Ta2CrN3 (P-6) was studied in PET-OMat-S (machine-learned potential), where its unit-cell volume equals 64.13 Å³ and its number of formula units Z equals 1. Within r2SCAN, ScCuIn2 (Cmcm) is found to have a unit-cell volume (Z = 4) of 315.5 Å³ and a volume per atom of 19.72 Å³. WMo3N4 (P3m1) was studied in LDA, where its unit-cell volume (16 atoms) equals 155.1 Å³ and its volume per atom equals 9.694 Å³. 2H-LiNbS2 was studied in PET-OMat-S (machine-learned potential), where its unit-cell volume equals 128.4 Å³, its number of formula units Z equals 2 and its volume per atom equals 16.05 Å³. Within GFN1-xTB (tight binding), WMo2Se6 (P-6m2) (remark: doubtful: it relaxed to a cell whose proportions differ from the given one's by over 8%) is found to have a unit-cell volume of 180.8 Å³ and a number of formula units Z of 1. Within PET-OMat-S (machine-learned potential), Rb2CdHfS4 (P-6m2) is found to have a unit-cell volume (8 atoms) of 258.1 Å³. Within GFN1-xTB (tight binding), Ga2AlAs3 (Cc) is found to have a unit-cell volume (24 atoms) of 556.5 Å³. Mn5CoSn6 (Immm) was studied in PBEsol, where its unit-cell volume equals 423.6 Å³ and its number of formula units Z equals 2. Cr5N6 (P63/mcm) was studied in r2SCAN, where its unit-cell volume (22 atoms) equals 191.8 Å³. PdAu6BiIn2 (P3m1) was studied in PBE, where its unit-cell volume (10 atoms) equals 219.9 Å³. Within r2SCAN+rVV10, Rh2Pt7 (P-31m) is found to have a unit-cell volume (9 atoms) of 134.0 Å³ and a volume per atom of 14.89 Å³. CaPt5 (P6/mmm) was studied in LDA, where its unit-cell volume (Z = 1) equals 104.4 Å³ and its volume per atom equals 17.40 Å³. Within rev-vdW-DF2, SiSe2 (P-3m1) is found to have a unit-cell volume (3 atoms) of 64.92 Å³ and a volume per atom of 21.64 Å³. Within r2SCAN+rVV10, Tl4SmY3S8 (R-3m) is found to have a unit-cell volume (hexagonal axes, 48 atoms) of 1249 Å³. GeGa2Te4 (I-4m2) was studied in PET-OMAD-S (machine-learned potential), where its unit-cell volume (14 atoms) equals 371.9 Å³. NaScTe2 (P-3m1) was studied in r2SCAN+rVV10, where its unit-cell volume equals 114.2 Å³ and its number of atoms in the cell equals 4. PbSiO4 (P2221) was studied in r2SCAN, where its unit-cell volume (Z = 2) equals 211.9 Å³. Within r2SCAN, AgPd6AuSn4 (P-3m1) is found to have a unit-cell volume of 207.3 Å³, a number of atoms in the cell of 12 and a volume per atom of 17.28 Å³. Within PW91, RbAuSe (Cmcm) is found to have a unit-cell volume of 423.0 Å³ and a number of formula units Z of 4. Hf3PtCu2 (P4/mmm) was studied in SevenNet-l3i5 (machine-learned potential), where its unit-cell volume (Z = 1) equals 105.3 Å³ and its volume per atom equals 17.54 Å³. TaNbSn (I4mm) was studied in SOGGA, where its unit-cell volume (6 atoms) equals 111.1 Å³. Within PBE+U, Li2Mn3O7 (C2/m) is found to have a unit-cell volume of 246.2 Å³, a number of formula units Z of 2 and a volume per atom of 10.26 Å³. Within PET-MAD-S 1.6 (machine-learned potential), LiBaAlF6 (P312) is found to have a unit-cell volume (9 atoms) of 126.1 Å³. Within PBEsol, HfZrTiN3 (P21/m) is found to have a unit-cell volume of 130.2 Å³, a number of atoms in the cell of 12 and a volume per atom of 10.85 Å³. InGa5AlAs7 (R3m) was studied in r2SCAN0+SOC, where its unit-cell volume (hexagonal axes, Z = 3) equals 973.9 Å³. Hf3NbN4 (Pmmm) was studied in PET-OMat-S (machine-learned potential), where its unit-cell volume equals 92.14 Å³ and its number of formula units Z equals 1. In7Si (P21/m) was studied in r2SCAN, where its unit-cell volume (64 atoms) equals 1682 Å³. Within PBEsol, Au2SiO3 (Cc) is found to have a unit-cell volume of 338.1 Å³ and a number of atoms in the cell of 24. Within r2SCAN, NaNi2SbTe2 (P63/mmc) is found to have a unit-cell volume of 260.6 Å³ and a number of formula units Z of 2. TaNbN2 (Fmmm) was studied in MS0, where its unit-cell volume (48 atoms) equals 604.7 Å³. Within r2SCAN, ZnSi8P (P-3m1) is found to have a unit-cell volume (20 atoms) of 398.6 Å³ and a volume per atom of 19.93 Å³. CuAgRhI6 (R3) was studied in rVV10, where its unit-cell volume (hexagonal axes, 27 atoms) equals 843.6 Å³.